Calculated properties

crystal; symmetry; theory; frequency of the lowest Γ-point optical mode (negative values denote imaginary frequencies) [cm⁻¹]
intermetallic MnFe2Ni2; R-3m; MEAM (force field); 174.7
intermetallic Mg3ZnGa2Al3; P-62m; SevenNet-0 (machine-learned potential); 72.83